First-principles data

HfZn (R-3m) | r2SCAN meta-GGA | magnetization M 0.00 μ_B/atom
AgAlSe$_4$Si (I$\bar{4}$), Ag-site Zn, 1 in every 5 substituted | PET-OMat-S (machine-learned potential) | substitution energy E$_{sub}$ -0.24 eV
strontium scandate (Fd$\bar{3}$m) | DFT (PBEsol) | theoretical density 4.11 g/cm³ | formation energy with respect to competing phases 54 meV per atom; vs observed: SrSc2O4 (Pnma): density 4.59 g/cm³
cubic double perovskite barium magnesium tungstate, geometry optimized at the r²SCAN+rVV10 level | r2SCAN meta-GGA (remark: of the electrons alone, at long wavelengths) | index of refraction 2.06 | birefringence δ 0.000